Ba2InSbO6 (space group P4/mmm, No. 123)
functional: MACE-MPA-0 (machine-learned potential)
formation energy per atom: -2.2 eV atom⁻¹

Ti3Zn2Ga (space group P4/mmm, No. 123)
functional: r2SCAN
remark: without LO-TO splitting
ω_max(Γ): 260 1/cm

Fe3Ni12Si (space group P4/mmm, No. 123)
functional: r2SCAN
DOS at E_F: 0.61 per eV per atom

Sn2As2Te5 (space group P-3m1, No. 164), (0001) plane strained biaxially by -1%
functional: LDA
computed E_gap: 0.2 eV

BaPoO3 (space group P21/m)
functional: r2SCAN
mean Bader charge on barium atoms: 1.64 e
mean Bader charge on polonium atoms: 2.18 e
mean Bader charge on oxygen atoms: -1.27 e

SnB2O3F2 (space group P31m, No. 157), Al at the Sn position (Al_Sn), 1/8 substitution
functional: r2SCAN+rVV10
net spin magnetization integrated over the cell: 1 μB
maximum atom-resolved spin moment: 0.191 μB

MgCdS2 (space group R3m, No. 160), negative charge carriers (e⁻)
functional: r2SCAN+SOC
Seebeck coefficient S at T = 900 K and doping concentration 1e+18 cm⁻³: -447 μV/K
Seebeck coefficient S at T = 900 K and doping concentration 1e+19 cm⁻³: -254 μV/K
Seebeck coefficient S at T = 900 K and doping concentration 1e+20 cm⁻³: -97 μV/K

olivine FePO4 (space group Pnma), (110) surface, ending in half a plane of O over Fe, half a plane of O and P, from the bulk band edges
functional: HSE06
E_vac − E_CBM: 5.5 eV

LaTaO4 (space group Cmc21), La vacancy
functional: r2SCAN with HSE06 band edges
remark: further charges may be stable; The perfect crystal gains by a distortion that a defect or a carrier set off in the larger supercell, so it is probably unstable at 0 K, and these numbers are for the undistorted form
0–0 transition energy for electron capture starting from charge state -2: 3.43 eV
lattice reorganization energy λ (e⁻ capture, initial q = -2): 1.48 eV
average vibrational quantum for electron capture by a centre of charge -2: 56 meV
classical energy barrier to non-radiative electron capture by the defect in charge state -2: 0.64 eV
luminescence band maximum for radiative capture of an electron by the defect with charge -2: 1.94 eV
luminescence band width at 300 K for capture of an electron by the defect with charge -2: 0.76 eV

CuGaOSe (space group P3m1, No. 156), 2.5 GPa
functional: r2SCAN
relative volume variation: -3.058 %

RhAu8 (space group I4/mmm)
functional: r2SCAN
volume: 17 Å³ per atom

SrMgGa2 (space group R3m, No. 160)
functional: SevenNet-l3i5 (machine-learned potential)
formation energy per atom: -0.3 eV atom⁻¹

Np2Se5 (space group P42/nmc, No. 137)
functional: r2SCAN
mean Np on-site force constant: 94 N/m
mean Se on-site force constant: 83 N/m

interfacial tellurium impurity on silicon lattice sites, NiSi2(110) on Si(110), 1.59×10¹⁴ cm⁻²
functional: r2SCAN
remark: an idealized interface; this method failed its lab check
energy for Si-site substitution in the NiSi2 interior with respect to the main interfacial site: 1.68 eV

SrHg2O2Cl2 (space group P21/c, No. 14), O vacancy defect (Vac_O), on the 4e position, fractional coordinates 0.15, 0.68, 0.73
functional: r2SCAN with HSE06 band edges
remark: further charges may be stable
E(+2/0) - E_VBM: 1.33 eV
E_CBM - E(+2/0): 1.76 eV

N (space group P63/mmc, No. 194), +3% uniaxial strain parallel to [11-20]
functional: r2SCAN+D3(BJ)
strain energy per atom: -0.334 meV/atom
uniaxial stress σ (positive in tension): 0.132 GPa